* NaCuZrO3 (No. 63): GGA-PBEsol volume of the unit cell (Z = 4) 331.8 Å³
* 3C-aluminium nitride: LDA unit cell volume 81.36 Å³, number of formula units Z 4
* RaSr3Ti4O12 (No. 123): r²SCAN volume of the unit cell 245.4 Å³, number of formula units Z 1, volume per atom 12.27 Å³
* RhPS (No. 198): r²SCAN+rVV10 unit cell volume 180.4 Å³, number of atoms in the cell 12
* Mg4RhCd (No. 123): PET-OMAD-S (machine-learned potential) (remark: doubtful: it relaxed to a cell whose proportions differ from the given one's by over 8%) unit-cell volume 110.5 Å³, number of formula units Z 1
* GdMgGa (P-62m): r²SCAN unit cell volume (9 atoms) 206.6 Å³
* MgAuZn2 (No. 139): HSE12 conventional cell volume (8 atoms) 128.0 Å³, volume per atom 16.00 Å³
* Y3PBi2 (No. 164): GGA-PBEsol cell volume V 163.3 Å³, number of atoms in the cell 6
* NbCu3 (No. 59): r²SCAN volume of the unit cell (8 atoms) 104.9 Å³
* HfTa3Co2 (No. 42): r²SCAN unit cell volume 378.2 Å³, number of formula units Z 4, volume per atom 15.76 Å³
* KEuGeSe4 (No. 11): r²SCAN+rVV10 unit cell volume 393.7 Å³, number of formula units Z 2
* ZrVC2 (R-3m): r²SCAN volume of the conventional unit cell (hexagonal axes) 130.7 Å³, number of atoms in the cell 12
* CuAl3 (P4/mmm): r²SCAN unit cell volume (Z = 1) 58.31 Å³
* K2MgBr3F (Immm): r²SCAN+rVV10 volume of the unit cell (14 atoms) 359.9 Å³
* Cr2PdB2 (No. 71): MACE-MPA-0 (machine-learned potential) (remark: not the ground state) volume of the conventional unit cell 99.86 Å³, number of formula units Z 2
* Cs2PtS2 (No. 71): MACE-MPA-0+D3(BJ) (machine-learned potential) cell volume 283.9 Å³, number of formula units Z 2
* hcp elemental tantalum (No. 194): PET-OMat-S (machine-learned potential) volume of the unit cell 37.53 Å³, number of atoms in the cell 2
* CuAgAl2Br8 (No. 5): r²SCAN cell volume V 758.6 Å³, number of atoms in the cell 24, volume per atom 31.61 Å³
* NbAlN2 (No. 141): HSE unit cell volume (16 atoms) 152.8 Å³
* NaAg2SI (P4/mbm): r²SCAN+rVV10 cell volume 241.6 Å³, number of formula units Z 2
* InPt (No. 221): r²SCAN unit-cell volume 35.52 Å³, number of formula units Z 1
* HgCdSeS (No. 160): r²SCANh cell volume V (hexagonal axes) 326.8 Å³, number of formula units Z 3, volume per atom 27.23 Å³
* NaBaZnInO4 (No. 82): r²SCANh conventional cell volume (16 atoms) 246.2 Å³
* TiW3C2N2 (No. 156): PET-OMAD-S (machine-learned potential) cell volume 80.93 Å³, number of atoms in the cell 8, volume per atom 10.12 Å³